First-principles data

## S<sub>4</sub>Se<sub>3</sub>Sn<sub>4</sub>Te [#156]
DFT-LDA results
volume of the unit cell: 284.6 Å³
number of formula units Z: 1
volume per atom: 23.72 Å³

## Pd<sub>3</sub>Rh<sub>2</sub> [#166]
PET-OMat-S (machine-learned potential) results
unit cell volume (hexagonal axes): 221.6 Å³
number of atoms in the cell: 15
volume per atom: 14.77 Å³